Formula, Symmetry, Method, Result
ordered TaSi0.5Ge0.5, "Pmmm, #47", PET-OMAD-S (machine-learned potential), unit-cell volume 63.79 Å³; number of atoms in the cell 4
CsAlTe2, C2/c, optPBE-vdW, cell volume V (Z = 4) 672.6 Å³
AlAgS2, "P-4m2, #115", r²SCAN, unit cell volume (Z = 1) 84.75 Å³
SrNa2TeI2, "P4/nmm, #129", r2SCAN+rVV10, volume of the conventional unit cell (24 atoms) 833.0 Å³
CdPt3, "Pm-3m, #221", GGA-PBEsol, unit cell volume (Z = 1) 63.09 Å³
Rh3Sc2Mg2, "R-3m, #166", GGA-PBEsol, unit cell volume (hexagonal axes) 367.3 Å³; number of formula units Z 3; volume per atom 17.49 Å³
LaZnSiSb, P-4m2, r2SCAN+rVV10, conventional cell volume (32 atoms) 756.8 Å³; volume per atom 23.65 Å³
orthorhombic PtSi, Pnma, MACE-MPA-0 (machine-learned potential), unit cell volume (Z = 4) 121.4 Å³; volume per atom 15.18 Å³
PbTaSe2, "P-6m2, #187", PET-OMAD-S (machine-learned potential), conventional cell volume 94.90 Å³; number of formula units Z 1; volume per atom 23.73 Å³
Au2CrO4, I41/amd, r2SCAN+U, unit cell volume (Z = 4) 472.1 Å³
Co2PdB, "Cmcm, #63", PET-OMat-S (machine-learned potential), cell volume V 168.8 Å³; number of formula units Z 4; volume per atom 10.55 Å³
Ta2TiFe3Co3Si3, Imm2, r²SCAN, unit cell volume 290.2 Å³; number of formula units Z 2
WAl6Ca4O16, "I-43m, #217", LAK, unit-cell volume (54 atoms) 825.7 Å³; volume per atom 15.29 Å³
Sc2S, "P-3m1, #164", GGA-PBEsol, unit-cell volume (Z = 1) 60.07 Å³; volume per atom 20.02 Å³
GaRuMo6, "Pm-3, #200", r²SCAN, unit cell volume (8 atoms) 121.5 Å³
InAl4NPAs3, "Cm, #8", r2SCAN+SOC, unit-cell volume (20 atoms) 409.3 Å³
CaAg4Zn2Al, R-3m, r²SCAN, unit cell volume (hexagonal axes) 445.9 Å³; number of atoms in the cell 24
Ca3AsBr3, Pm-3m, r2SCAN+rVV10, unit cell volume 204.2 Å³; number of atoms in the cell 7
HgIBr, "P2_13, #198", r2SCAN+rVV10, unit cell volume (Z = 4) 456.0 Å³
HgMg5O6, "P-6m2, #187", LDA+U, unit cell volume 143.7 Å³; number of formula units Z 1
GaLiCs2I6, "P4/mmm, #123", GGA-PBEsol, unit cell volume 382.8 Å³; number of atoms in the cell 10
ZrTaNb5N7, Cm, GGA-PBE, volume of the unit cell 310.8 Å³; number of atoms in the cell 28; volume per atom 11.10 Å³
GeSi4, "I-4m2, #119", PET-MAD-S 1.6 (machine-learned potential), unit cell volume 412.8 Å³; number of formula units Z 4; volume per atom 20.64 Å³
ordered In0.5Al0.5N, "R-3m, #166", SevenNet-0 (machine-learned potential), "volume of the unit cell (hexagonal axes, 12 atoms) 129.2 Å³"